Calculated properties

Within PET-MAD (a learned potential that was trained on r²SCAN), at its own relaxed structure and not DFT's, anti-La2O3-type Mg3Sb2 is found to have a formation energy of -0.50 eV per atom. As measured, it has a formation enthalpy of -300.1 kJ/mol. Ba2Au5Si2 (P4/mmm) was studied in r2SCAN meta-GGA, where its formation energy equals -0.56 eV per atom. triclinic Cs2Hg3S8Ti2 (#2) was studied in DFT (PBEsol), where its formation energy equals -0.90 eV per atom. Within r2SCAN meta-GGA, triclinic O6ScSi2 (#2) is found to have a formation energy of -3.07 eV per atom. Within vdW-DF-C09, monoclinic Cd2MgTe3 (#8) (Cm-type ordering) (remark: doubtful: it includes the strain energy of another functional's geometry) is found to have a formation energy of -0.47 eV per atom. tetragonal Fe6GaTa (#123) was studied in PET-OMat-S (machine-learned potential), where its formation energy equals -0.07 eV per atom. Within DFT (PBEsol), tetragonal Cu2MgSe4Si (#121) is found to have a formation energy of -0.52 eV per atom. Within r2SCAN meta-GGA, triclinic Bi6O12Pb (#2) is found to have a formation energy of -1.15 eV per atom.